Computed values

rhombohedral ZrW2B6 (R-3m, #166) by r2SCAN → unit cell volume (hexagonal axes) 256.0 Å³, number of atoms in the cell 27